RbLaW₂O₈ (rubidium lanthanum tungstate) (C2/m), W_La; r2SCAN with HSE06 band edges; unpaired electron number in the q = +3 state 0.00; unpaired electron number in the q = +2 state 1; unpaired electron number in the q = +1 state 2; unpaired electron number in the q = 0 state 3; unpaired electron number in the q = -2 state 3; unpaired electron number in the q = -3 state 2